r2SCAN+rVV10 run on VCu2Bi [Pmm2] finished: total spin moment = 0.0 μB per formula unit
DFT (r2SCAN) run on GeSi7C8 [P63mc] finished: total spin moment = 0.00 μB per formula unit
DFT (r2SCAN) run on CdZrTeO6 [P312] finished: total spin moment = 0.00 μB per formula unit
DFT-PBEsol run on CaFe2O3 [Immm] (remark: another spin order may be lower) finished: total spin moment = 8.00 μB per formula unit
r2SCAN+rVV10 run on KHg4SbTe3 [P-43m] finished: total spin moment = 0.00 μB per formula unit
DFT (r2SCAN) run on SrFe2C2 [I4/mmm] finished: total spin moment = 0.00 μB per formula unit
DFT (r2SCAN) run on FeRh3 [P63/mmc] (remark: not the ground state) finished: total spin moment = 4.22 μB per formula unit
DFT (r2SCAN) run on KTlRe2O8 [P1] finished: total spin moment = 0.00 μB per formula unit
DFT (r2SCAN) run on Mg2CdIn [I4/mmm] finished: total spin moment = 0.00 μB per formula unit
r2SCAN+rVV10 run on PtSnF6 [R-3] finished: total spin moment = 0.00 μB per formula unit
DFT-PBE run on Li2VGaO4 [P2/m] (remark: another spin order may be lower) finished: total spin moment = 2.0 μB per formula unit
DFT (r2SCAN) run on Ce2S3F [Ibam] finished: total spin moment = 1.00 μB per formula unit
DFT (r2SCAN) run on Pd3GaO6 [Cmmm] finished: total spin moment = 0.00 μB per formula unit
BLYP run on MnRh2Al4 [P4/mmm] finished: total spin moment = 0.00 μB per formula unit
DFT (r2SCAN) run on Y2FeAl3 [R-3m] finished: total spin moment = 2.65 μB per formula unit
DFT (r2SCAN) run on La2RuAlO6 [Fm-3m] (remark: another spin order may be lower) finished: total spin moment = 1.0 μB per formula unit
DFT (r2SCAN) run on Mo2FeRu2Si [P-6m2] finished: total spin moment = 0.00 μB per formula unit
DFT (r2SCAN) run on ZrTiPd2 [Pmmn] finished: total spin moment = 0.00 μB per formula unit
N12 run on Cu4MnSe4 [I-42m] finished: total spin moment = 3.00 μB per formula unit
DFT (r2SCAN) run on PtRhO4 [Cmmm] (remark: the magnetic order is undecided) finished: total spin moment = 0.88 μB per formula unit
DFT (r2SCAN) run on Fe5AlB2 [I4/mcm] finished: total spin moment = 11.40 μB per formula unit
r2SCAN+rVV10 run on KMoF7 [R3] finished: total spin moment = 0.00 μB per formula unit
r2SCAN+rVV10 run on Zr2Rh [I4/mmm] finished: total spin moment = 0.00 μB per formula unit
DFT (r2SCAN) run on Ti3Sn7O20 [Amm2] finished: total spin moment = 0.00 μB per formula unit
r2SCAN+U run on CoPt3O4 [C2/c] finished: total spin moment = 0.00 μB per formula unit
DFT (r2SCAN) run on PN2H [P212121] finished: total spin moment = 0.00 μB per formula unit
r2SCAN+rVV10 run on MnAuTe4 [C2/m] finished: total spin moment = 3.64 μB per formula unit
DFT (r2SCAN) run on Ta4W5Re3C8N4 [Imm2] finished: total spin moment = 0.00 μB per formula unit
DFT (r2SCAN) run on Mn2Co3GaS8 [R-3m] (remark: not the ground state) finished: total spin moment = 10.00 μB per formula unit
hybrid DFT (HSE06) run on V3MnO8 [Cm] finished: total spin moment = 6.0 μB per formula unit
DFT (r2SCAN) run on SrGa4As4 [P-3m1] finished: total spin moment = 0.00 μB per formula unit
r2SCAN+U run on LiMnVO4 [Cmcm] finished: total spin moment = 0.00 μB per formula unit